{"formula": "IrFe₂ (001)", "sg": "Cmcm, orthorhombic", "case": "8.0 Å film", "xc": "HSE06 hybrid DFT", "remark": "not the ground state; doubtful: it includes the strain energy of another functional's geometry", "surface energy γ [J m⁻²]": 1.14}
{"formula": "HfGeO4", "sg": "I41/amd", "xc": "SevenNet-l3i5 (machine-learned potential)", "ΔEf [eV/atom]": -2.60}
{"formula": "TlBF₄ (100)", "sg": "Pnma, orthorhombic", "case": "terminated by F (out of BF₃) over BF₂ (out of BF₃), TlF, TlF, BF₃, BF₃ and TlF, from the bulk band edges", "xc": "r2SCAN meta-GGA", "E_vac − E_VBM [eV]": 8.91}
{"formula": "Sr₃Ti₂O₇(001) [I4/mmm]/AlP(100) [F4̄3m] interface", "xc": "r2SCAN+rVV10", "work of separation W_sep [J m⁻²]": 1.65, "minimum interfacial distance [Å]": 1.77, "interfacial dipole [eV]": -3.81}
{"formula": "Zn₄TeSe₃", "sg": "R3m, rhombohedral", "xc": "HSE06 + spin-orbit coupling", "Sa (undoped, 900 K) [μV K⁻¹]": -203, "Seebeck tensor component Scc at 900 K without doping [μV K⁻¹]": -810}
{"formula": "BiCd₂Ag₃O₆", "sg": "C2/m, monoclinic", "xc": "DFT-LDA", "volume [Å^3/atom]": 15.3}
{"formula": "InPtAu₂", "sg": "P4/mmm, tetragonal", "xc": "r2SCAN meta-GGA", "shear elastic modulus [GPa]": 14.2, "elastic modulus (E) [GPa]": 41.3, "Poisson coefficient": 0.46, "calculated density [g/cc]": 16.7, "modulus of hydrostatic compression [GPa]": 159, "elastic anisotropy index Aᵁ": 1.9}
{"formula": "Au2InSbSe4", "sg": "P1", "xc": "r2SCAN+rVV10", "volume [Å^3/atom]": 28.2}
{"formula": "Ta₄Ca₅O₁₅", "sg": "P3̄m1, trigonal", "xc": "r2SCAN meta-GGA", "Ta 5d PDOS per atom integrated over occupied states": 2.4, "occupied Ta 5d band center relative to the valence band maximum [eV]": -3.85, "O 2p PDOS per atom integrated over occupied states": 5.1, "occupied O 2p band center relative to the valence band maximum [eV]": -2.33}
{"formula": "LaTiNi2Zn", "sg": "I-4m2", "xc": "SevenNet-l3i5 (machine-learned potential)", "volume [Å^3/atom]": 17.6}
{"formula": "FeGaGe2", "sg": "R-3m", "xc": "r2SCAN meta-GGA", "calculated density [g/cc]": 5.99, "signed distance to the hull of all other phases (positive above) [meV/atom]": 83, "cohesive energy of the solid [eV/atom]": 3.79, "DOS at EF [per eV per atom]": 0.22}
{"formula": "ZnLiRbSe₂", "sg": "I4̄m2, tetragonal", "xc": "GGA-PBEsol", "ΔEf [eV/atom]": -1.07}
{"formula": "Ru₄CeB₄", "sg": "I4₁/acd, tetragonal", "xc": "r2SCAN meta-GGA", "ΔEf [eV/atom]": -0.56}
{"formula": "C₁₃H₁₃N₄O₇P", "sg": "P1̄, triclinic", "xc": "r2SCAN+rVV10", "shortest P–O distance [Å]": 1.47}
{"formula": "BaCr₂P₄O₁₄", "sg": "P1̄, triclinic", "xc": "r2SCAN+U", "bulk modulus [GPa]": 63}
{"formula": "Cd5(PO4)3Cl", "sg": "P63/m", "xc": "r2SCAN meta-GGA", "electron DOS mass mde [m_0]": 0.36, "NC (300 K) [per cm³]": 5.5e+18, "spacing of the two lowest CBs [eV]": 2.13, "effective mass (holes) [m_0]": 1.5, "hole DOS effective mass [m_0]": 6.0, "valence band effective density of states Nv at room temperature [per cm³]": 3.6e+20}